Simulation summary

Crystal	Space group	Method	Result
YLi2Ge2	I4/mmm	DFT (r2SCAN)	cell volume V (Z = 2) 186.5 Å³; volume per atom 18.65 Å³
CsI	Fm-3m	r2SCAN+U	cell volume V 472.2 Å³; number of atoms in the cell 8
Mo4V5	I4/mmm	DFT (r2SCAN)	volume of the unit cell (Z = 2) 255.8 Å³
Bi2Tl2PdLi	F222	DFT (PBE)	unit cell volume 595.4 Å³; number of formula units Z 4; volume per atom 24.81 Å³
Cu8Cd	I4/mmm	hybrid DFT (HSE06)	cell volume V (Z = 2) 232.6 Å³
CdZnSeTe	Cm	MACE-MPA-0+D3(BJ) (machine-learned potential)	unit cell volume (16 atoms) 460.0 Å³
YMg4Ca5	P4/mmm	PET-OMAD-S (machine-learned potential)	unit-cell volume 311.5 Å³; number of atoms in the cell 10
AuCaBa3	Pm-3m	DFT (PBEsol)	volume of the unit cell (5 atoms) 252.1 Å³
GaAlMg14	Amm2	PET-OMat-S (machine-learned potential)	volume of the unit cell (32 atoms) 701.4 Å³
Tl2Ta3C2	P63/mmc	DFT (r2SCAN)	volume of the unit cell 223.6 Å³; number of atoms in the cell 14
AlNiCeSi3	Cmcm	DFT (r2SCAN)	unit cell volume (Z = 4) 394.9 Å³; volume per atom 16.45 Å³
BiInS2	R-3m	optPBE-vdW	unit-cell volume (hexagonal axes) 320.1 Å³; number of formula units Z 3
Sr2Pd2Au2SiGe3	C2	DFT (r2SCAN)	volume of the conventional unit cell 404.5 Å³; number of atoms in the cell 20
AgMnF3	R3m	r2SCAN+U	volume of the conventional unit cell (hexagonal axes) 214.0 Å³; number of atoms in the cell 15
LaCa2BaSi2	P4/nmm	DFT (PBE)	cell volume (Z = 2) 370.7 Å³; volume per atom 30.89 Å³
BaSrOTe	P4/nmm	r2SCAN+rVV10	volume of the conventional unit cell 233.8 Å³; number of formula units Z 2; volume per atom 29.22 Å³